B1 thulium antimonide; r2SCAN+rVV10; unit cell volume 225.8 Å³; number of formula units Z 4
CsCaFeTe3 [Cmcm, No. 63]; r2SCAN+rVV10; volume of the conventional unit cell 876.0 Å³; number of formula units Z 4
Zr2BeCdAl2 [Cmcm, No. 63]; DFT-PBE; unit cell volume (24 atoms) 418.8 Å³; volume per atom 17.45 Å³
Ti2Si [P6222, No. 180]; DFT-r2SCAN; volume of the conventional unit cell (18 atoms) 279.7 Å³
PNbS4 [I-4, No. 82]; DFT-PBEsol; unit cell volume 292.3 Å³; number of atoms in the cell 12; volume per atom 24.36 Å³
CsBiCdI6 [P312, No. 149]; r2SCAN+rVV10; unit-cell volume (9 atoms) 442.6 Å³
ZrPd2Hg [Fmmm, No. 69]; DFT-PBEsol; volume of the unit cell 272.4 Å³; number of atoms in the cell 16; volume per atom 17.02 Å³
Cs2LiCl3 [Pnma]; PBE0; volume of the conventional unit cell (24 atoms) 817.0 Å³
iron oxyhydroxide [Pm, No. 6]; r2SCAN+rVV10; cell volume 36.64 Å³; number of atoms in the cell 4
Co4RhPt [Cmcm]; DFT-r2SCAN; unit-cell volume 297.6 Å³; number of atoms in the cell 24
Cs2VCl4Br2 [I4/mmm, No. 139]; MACE-MPA-0 (machine-learned potential); unit cell volume 632.8 Å³; number of atoms in the cell 18
cobalt(III) oxide [Pbca, No. 61]; r2SCAN+U; unit cell volume 334.0 Å³; number of formula units Z 8
NaAu3ZrTe4 [P-43m, No. 215]; SevenNet-l3i5 (machine-learned potential); volume of the conventional unit cell 293.7 Å³; number of formula units Z 1
BaAu3Si [R3m, No. 160]; DFT (LDA); volume of the conventional unit cell (hexagonal axes, Z = 3) 330.9 Å³
AuTeBr7 [P-1, No. 2]; r2SCAN+D4; cell volume V 620.1 Å³; number of atoms in the cell 18; volume per atom 34.45 Å³
HfSn2GeO8 [Cm, No. 8]; AM05; volume of the unit cell (Z = 2) 321.9 Å³